Simulation summary

r2SCAN+rVV10 with HSE06 band edges predicts that a Se antisite on the Sn site (SeSn) in Janus SnSeS (space group P3m1, #156) (at the allowed chemical potentials that minimize its formation energy) (remark: further charges may be stable) has an energy of defect formation with the Fermi level at the gap centre of 0.75 eV.
r2SCAN with HSE06 band edges predicts that a native O interstitial (O_{i}) in high-pressure clinoenstatite (MgSiO3) (space group C2/c, #15) (at the allowed chemical potentials that minimize its formation energy) has an energy of defect formation with the Fermi level at the gap centre of 3.18 eV.
r2SCAN with HSE06 band edges gives a B vacancy (VB) in CuBSe2 (space group Pna21, #33) (at the allowed chemical potentials that minimize its formation energy) an energy of defect formation with the Fermi level at the gap centre of -0.27 eV.
r2SCAN with HSE06 band edges gives S on O's site in monoclinic Dy2O3 (space group C2/m) (site 2a at 0 0 0, in the growth that favours it most) (remark: further charges may be stable) an energy of defect formation with the Fermi level at the gap centre of 1.26 eV.
r2SCAN with HSE06 band edges predicts that an Ag antisite on the Hg site (AgHg) in AgCuHgSiS4 (space group I-4, #82) (at the allowed chemical potentials that minimize its formation energy) has an energy of defect formation with the Fermi level at the gap centre of 0.22 eV.
r2SCAN+rVV10 with HSE06 band edges predicts that Se-site I (ISe) in GeAsSe (space group C2/m, #12) (at the allowed chemical potentials that minimize its formation energy) (remark: further charges may be stable) has an energy of defect formation with the Fermi level at the gap centre of 1.68 eV.
r2SCAN with HSE06 band edges gives N on S's site in BiCu3S3 (space group P212121) (site 4a at 0.1 0.83 0.06, in the growth that favours it most) an energy of defect formation with the Fermi level at the gap centre of 2.65 eV.
r2SCAN with HSE06 band edges gives Mg on Al's site in Cu3GaAl2Se6 (space group C2) (site 2b at 0 0.75 0.5, in the growth that favours it most) an energy of defect formation with the Fermi level at the gap centre of 0.03 eV.
r2SCAN with HSE06 band edges gives Zn-site Li (LiZn) in SrCaZnP2 (space group Cmc21, #36) (at the allowed chemical potentials that minimize its formation energy) an energy of defect formation with the Fermi level at the gap centre of 0.23 eV.
r2SCAN with HSE06 band edges predicts that N-site S (SN) in Ba3P6O6N8 (space group P-3, #147) (Wyckoff position 6g (0.02, 0.33, 0.4), in equilibrium with the host's decomposition products) has an energy of defect formation with the Fermi level at the gap centre of 3.38 eV.
r2SCAN+rVV10 with HSE06 band edges predicts that a Zn antisite on the Be site (ZnBe) in ZnBeTe2 (space group Pmn21, #31) (at the allowed chemical potentials that minimize its formation energy) has an energy of defect formation with the Fermi level at the gap centre of -0.01 eV.
r2SCAN with HSE06 band edges gives interstitial H in Mg3ZnO4 (space group Pm-3m) (in the growth that favours it most) an energy of defect formation with the Fermi level at the gap centre of 2.18 eV.
r2SCAN with HSE06 band edges gives O-site F (FO) in double perovskite Ba2ScSbO6 (at the allowed chemical potentials that minimize its formation energy) an energy of defect formation with the Fermi level at the gap centre of 0.66 eV.
r2SCAN with HSE06 band edges predicts that a Ba vacancy (VBa) in Ba2ZnF6 (space group I4/mmm, #139) (at the allowed chemical potentials that minimize its formation energy) (remark: further charges may be stable) has an energy of defect formation with the Fermi level at the gap centre of -2.08 eV.
r2SCAN with HSE06 band edges predicts that Sc-site Zr (ZrSc) in Sc2S3 (space group C2/m, #12) (at (0, 0.33, 0), Wyckoff 4g, synthesis conditions most conducive to this defect) has an energy of defect formation with the Fermi level at the gap centre of -0.65 eV.
r2SCAN with HSE06 band edges predicts that P-site Si (SiP) in CdP4 (space group P21/c, #14) (crystallographic site 4e at (0.4, 0.6, 0.1), synthesis conditions most favoring the defect) has an energy of defect formation with the Fermi level at the gap centre of 0.44 eV.
r2SCAN+rVV10 with HSE06 band edges predicts that a native P interstitial (P_{i}) in Cs2RbInP2 (space group Ibam, #72) (at the allowed chemical potentials that minimize its formation energy) has an energy of defect formation with the Fermi level at the gap centre of 0.90 eV.
r2SCAN with HSE06 band edges gives Co-site Ni (NiCo) in 2H delafossite AgCoO2 (at the allowed chemical potentials that minimize its formation energy) an energy of defect formation with the Fermi level at the gap centre of 0.29 eV.
r2SCAN with HSE06 band edges gives C on a lattice site (CGe) in hexagonal-diamond Ge (at the allowed chemical potentials that minimize its formation energy) an energy of defect formation with the Fermi level at the gap centre of 2.46 eV.
r2SCAN+rVV10 with HSE06 band edges predicts that a La vacancy (VLa) in LaSe2 (space group P21/c, #14) (at the allowed chemical potentials that minimize its formation energy) (remark: further charges may be stable) has an energy of defect formation with the Fermi level at the gap centre of 0.95 eV.
r2SCAN+rVV10 with HSE06 band edges gives Li on In's site in Li2In2SiSe6 (space group Cc) (site 4a at 0.34 0.07 0.01, in the growth that favours it most) (remark: further charges may be stable) an energy of defect formation with the Fermi level at the gap centre of 1.19 eV.
r2SCAN+rVV10 with HSE06 band edges predicts that Li on Mg's site in MgHg3Se4 (space group P-43m) (in the growth that favours it most) (remark: further charges may be stable) has an energy of defect formation with the Fermi level at the gap centre of 0.44 eV.
r2SCAN with HSE06 band edges gives interstitial Al in PKU-5 (Al4B6O15) (in the growth that favours it most) (remark: further charges may be stable) an energy of defect formation with the Fermi level at the gap centre of 4.65 eV.
r2SCAN with HSE06 band edges predicts that Se-site N (NSe) in LiTbSe2 (space group R-3m, #166) (at the allowed chemical potentials that minimize its formation energy) (remark: further charges may be stable) has an energy of defect formation with the Fermi level at the gap centre of 1.28 eV.
r2SCAN with HSE06 band edges gives Mo on Th's site in Rb4ThMo4O16 (space group C2/c) (in the growth that favours it most) an energy of defect formation with the Fermi level at the gap centre of 1.30 eV.
r2SCAN with HSE06 band edges gives C on P's site in ZnIn2SnP4 (space group I-42m) (in the growth that favours it most) an energy of defect formation with the Fermi level at the gap centre of 2.54 eV.
r2SCAN with HSE06 band edges predicts that Nd on Hg's site in AgHg2GaS4 (space group I-42m) (in the growth that favours it most) has an energy of defect formation with the Fermi level at the gap centre of 0.63 eV.
r2SCAN+rVV10 with HSE06 band edges gives Ag vacancy in AgCd2InS4 (space group I-42m) (in the growth that favours it most) an energy of defect formation with the Fermi level at the gap centre of 0.85 eV.
r2SCAN+rVV10 with HSE06 band edges gives a Tl antisite on the Lu site (TlLu) in TlLuTe2 (space group R-3m, #166) (at the allowed chemical potentials that minimize its formation energy) (remark: further charges may be stable; Its formation energy is below zero at every Fermi level, so either the crystal takes up this defect in bulk, or a competing phase that would limit it isn't listed) an energy of defect formation with the Fermi level at the gap centre of -1.14 eV.
r2SCAN with HSE06 band edges predicts that B-site Be (BeB) in Sr7Zr(BO3)6 (space group R-3, #148) (at the allowed chemical potentials that minimize its formation energy) has an energy of defect formation with the Fermi level at the gap centre of 1.07 eV.
r2SCAN+rVV10 with HSE06 band edges predicts that Ge-site Hf (HfGe) in Ge4Se3S (space group P-1, #2) (2i site, fractional coordinates 0.24, 0.62, 0.62, growth regime where this defect forms most readily) (remark: further charges may be stable) has an energy of defect formation with the Fermi level at the gap centre of 2.93 eV.
r2SCAN with HSE06 band edges predicts that O-site N (NO) in ZnAl2O4 spinel (space group Fd-3m, #227) (at the allowed chemical potentials that minimize its formation energy) has an energy of defect formation with the Fermi level at the gap centre of 2.34 eV.